At the DFT (r2SCAN) level, Fe8NiPt7 [P4/mmm] shows a conventional cell volume (Z = 1) of 217.4 Å³.
According to DFT (r2SCAN), KNi2S3 [R-3m] has a volume of the conventional unit cell (hexagonal axes) of 729.0 Å³ and a number of formula units Z of 6.
According to DFT-PBE, Ir2PdPtSi4 [Pm] has a unit cell volume of 118.5 Å³ and a number of atoms in the cell of 8.
According to hybrid DFT (HSE06), Ni2CuGa3 [P-3m1] has a conventional cell volume (6 atoms) of 74.53 Å³.
At the HSE12s level, CuGa2NiZr8 [P422] shows a cell volume of 236.1 Å³, a number of formula units Z of 1 and a volume per atom of 19.68 Å³.
According to DFT (r2SCAN), IrO3 [P6322] has a unit cell volume (Z = 2) of 83.68 Å³.
At the MACE-MPA-0 (machine-learned potential) level, Ag2GeS3 [Cc] shows a volume of the conventional unit cell of 549.1 Å³ and a number of formula units Z of 4.
At the DFT (r2SCAN) level, cubic CrO3Sr shows a cell volume of 55.35 Å³, a number of formula units Z of 1 and a volume per atom of 11.07 Å³.
According to r²SCAN+rVV10, C14H8N2O4 [Pc] has a cell volume (56 atoms) of 555.0 Å³.
According to DFT (LDA), α-B [R-3m] has a conventional cell volume (hexagonal axes) of 252.5 Å³ and a number of atoms in the cell of 36.
According to PET-OMat-S (machine-learned potential), As2BGa [P-4m2] has a unit-cell volume (Z = 1) of 74.05 Å³ and a volume per atom of 18.51 Å³.
At the PET-MAD-S 1.6 (machine-learned potential) level, MgSe2Zn [Cm] shows a volume of the conventional unit cell of 196.4 Å³ and a number of formula units Z of 2.